Computed values

* CoVSi$_{2}$ (Pmmm, #47): r2SCAN meta-GGA unit cell volume (4 atoms) 45.91 Å³